Computed values

When PbS₂ (space group P-3m1, no. 164) is calculated with r²SCAN+rVV10, the density is 6.18 g/cm³, the energy above competing phases is 359 meV/atom and the cohesive energy is 3.17 eV/atom.

We ran r²SCAN+U+rVV10 shifted to the HSE06 gap on Mo₂KO₂Cl₇ (space group C2/c, no. 15) and found that its onset of direct absorption at 1 per μm is 3.13 eV, its theoretical onset above band gap is 0.49 eV, its onset of direct absorption at 10 per μm is 4.05 eV, its direct absorption at 589 nm is 0.00 per μm and its efficiency of an ideal solar cell 0.5 μm thick by direct absorption is 2.1 %.